Calculated properties

formula & space group & method & direct-transition absorption onset at α = 1 × 10⁴ cm⁻¹ [eV] & theoretical optical absorption onset relative to E$_{g}$ [eV] & direct-transition absorption onset at α = 10 × 10⁴ cm⁻¹ [eV] & coefficient of direct absorption for 589 nm light [per μm] & ideal solar conversion efficiency of a 0.5 micron thick PV cell without phonon-assisted absorption [%] \\
\hline
orthorhombic TiPO$_{4}$ & Pnma & r2SCAN+U shifted to the HSE06 gap & 3.17 & 0.11 & 3.38 & 0.00 & 2.6 \\
trigonal Cs$_{3}$PbHg$_{2}$F$_{9}$ & P-3m1 & r2SCAN shifted to the HSE06 gap & 4.06 & 1.37 & 4.11 & 0.00 & 0.0 \\
MgHfTeO6 & P-31c & r2SCAN shifted to the HSE06 gap & 4.83 & 0.09 & 5.51 & 0.00 & 0.0 \\
tetragonal Sr$_{2}$CuO$_{2}$(CO$_{3}$) & I4/m & r2SCAN shifted to the HSE06 gap & 3.40 & 0.64 & 3.43 & 0.00 & 1.3 \\